Calculated properties

Q: What does PET-OMat-S (machine-learned potential) give for neutral N<sub>i</sub> in tetragonal ScNb<sub>2</sub>Rh<sub>9</sub> [#123] (vs. pure elements, 48 atoms/cell)?
A: The ΔE<sub>f</sub> is 0.2 eV.

Q: What does PET-OMat-S (machine-learned potential) give for neutral Tl<sub>i</sub> in monoclinic TlGe<sub>3</sub>SbTe<sub>5</sub> [#8] (vs. pure elements, 30 atoms/cell)?
A: The ΔE<sub>f</sub> is 0.7 eV.

Q: What does r²SCAN+SOC give for neutral Va<sub>Pt</sub> in tetragonal Ti<sub>2</sub>IrPtCu<sub>2</sub>Al<sub>2</sub> [#115] (vs. pure elements, 32 atoms/cell) (remark: doubtful: it includes the strain energy of another functional's geometry)?
A: The ΔE<sub>f</sub> is 3.5 eV.

Task: estimate the DFT (PBEsol) result for neutral As<sub>i</sub> in trigonal ZrPdAs [#157] (vs. pure elements, 27 atoms/cell).
Answer: ΔE<sub>f</sub> 3.4 eV

Task: estimate the DFT (r2SCAN) result for a neutral Ge vacancy in Cr5Ge3 [I4/mcm] (site 4a at 0 0 0.25, Ge-rich).
Answer: ΔE<sub>f</sub> -0.3 eV

Q: What does r²SCAN+D3(BJ)-ATM give for neutral Te<sub>S</sub> in trigonal CdZn<sub>2</sub>STe<sub>2</sub> [#156] (vs. pure elements, 24 atoms/cell)?
A: The ΔE<sub>f</sub> is 0.9 eV.

Q: What does WC give for neutral In<sub>Ga</sub> (site 3 of 3) in rhombohedral InGa<sub>3</sub>AlN<sub>5</sub> [#160] (vs. pure elements, 40 atoms/cell) (remark: doubtful: it includes the strain energy of another functional's geometry)?
A: The ΔE<sub>f</sub> is 1.5 eV.

Q: What does DFT (r2SCAN) give for a neutral O vacancy in RbZn4(BO3)3 [P2/c] (site 4g at 0.26 0.11 0.44, O-rich)?
A: The ΔE<sub>f</sub> is 4.9 eV.

Q: What does DFT (r2SCAN) give for neutral O<sub>i</sub> in triclinic Pt<sub>2</sub>Au<sub>13</sub> [#2] (30-atom simulation cell, Pt-rich chemical potentials)?
A: The ΔE<sub>f</sub> is 1.2 eV.

Q: What does DFT (LDA) give for neutral Se<sub>Te</sub> (site 2 of 3) in trigonal Cd<sub>6</sub>S<sub>2</sub>SeTe<sub>3</sub> [#156] (vs. pure elements, 36 atoms/cell)?
A: The ΔE<sub>f</sub> is -0.4 eV.